DFT results

oxygen difluoride [I4$_1$/amd, No. 141] by r²SCAN+D3(BJ) -> lowest optical phonon at the zone centre (negative if imaginary) 11.62 cm⁻¹
Ga$_4$Cu$_2$NiSr [R-3m, No. 166] by r²SCAN -> interband ε2 (3 eV) 12, interband ε2 (5 eV) 8.3
Cs4HI2Br [P2/m] by r²SCAN+rVV10 -> mean Bader charge (Cs) 0.81 e, mean Bader charge (H) -0.78 e, mean Bader charge (I) -0.81 e, mean Bader charge (Br) -0.83 e
Co$_8$LaCa$_3$P$_8$ [P4/mmm, No. 123] by r²SCAN -> magnetisation 0.23 T, spin polarisation at Fermi level 13 %
AlAu$_3$La$_3$ [C2/m, No. 12] by r²SCAN -> states at Fermi level with spin-orbit coupling 0.80 per eV per atom
TlFeP$_2$O$_8$ [C2/m, No. 12] by r²SCAN+U -> electron effective mass 1.80 m_e
LiHg2TlTe4 [I-42m] by r²SCANh -> calculated smallest direct gap 0.847 eV
Be$_2$SrPAs [I4mm, No. 107] by TM -> hole mass (harmonic mean over directions) 0.188 m_e